Calculated properties

Compound, Symmetry, Case, Theory, Result
Rb7EuFe6O2(PO4)8, P-1, -, r2SCAN+U, B_0 51 GPa
Y4RhPt3, #25, -, r²SCAN, unscreened Drude plasma energy 4.10 eV; smallest eigenvalue of the unscreened plasma frequency tensor 2.93 eV; lowest plasmon energy 11.73 eV; solar absorptivity of the opaque material 45 %; light transmittance τ_v of a 10 nm layer 25 %; width of the photon-energy range with hyperbolic dispersion 0.00 eV
L12 NbIr3, -, "uniaxially strained by +3% along [111], zero transverse strain", PET-OMAD-S (machine-learned potential), E_strained − E_unstrained 24.07 meV atom⁻¹; tension-positive uniaxial stress 16.93 GPa
RbK2LaBr6, #146, "neutral La vacancy (V(La)), supercell of 40 atoms", GGA-PBEsol, net spin magnetic moment per cell 3 μ_B; largest atomic spin magnetic moment 0.425 μ_B